DFT results

[r2SCAN] Gd2ThMg (P4/mmm), 155Gd Mössbauer spectrum: Gd isomer shift relative to the SmPd3 source = 0.13 mm/s, eQV_zz(Gd) = 0.95 mm/s, gadolinium electric field gradient (Vzz) = 2.15 ×10²¹ V/m², η of the EFG at Gd = 0.02
[r2SCAN] GdPaRu2 (No. 123), 155Gd Mössbauer parameters: Gd isomer shift relative to the SmPd3 source = 0.12 mm/s, eQV_zz(Gd) = -0.66 mm/s, gadolinium electric field gradient (Vzz) = -1.49 ×10²¹ V/m², η of the EFG at Gd = 0.00
[r2SCAN] GdTl3 (No. 221), 155Gd Mössbauer parameters: Gd isomer shift relative to the SmPd3 source = 0.61 mm/s, eQV_zz(Gd) = -0.12 mm/s
[r²SCAN+rVV10] CeGdSe4S2 (No. 38), 155Gd Mössbauer parameters: Gd isomer shift relative to the SmPd3 source = 0.62 mm/s, eQV_zz(Gd) = 0.70 mm/s, gadolinium electric field gradient (Vzz) = 1.59 ×10²¹ V/m², η of the EFG at Gd = 0.11